We ran MS2 on MgAl2SnO6 (space group P-3m1) (remark: doubtful: it includes the strain energy of another functional's geometry) and found that its enthalpy of formation is -2.60 eV per atom.
We ran r²SCAN on Dy2Rh12As7 (space group P-3) and found that its enthalpy of formation is -0.77 eV per atom.
We ran r²SCAN on Am₂PoO₂ (space group I4/mmm, tetragonal) and found that its DOS at the Fermi level (SOC included) is 1.01 per eV per atom.
We ran HSE06+BSE on CdH₁₂TeO₉ (space group R3, rhombohedral) (under 3 GPa) and found that its E_B of the lowest-lying direct exciton is 1.668 eV, its excitation energy of the lowest-lying bright excitonic state is 4.391 eV and its n(589 nm) with excitonic effects is 1.757.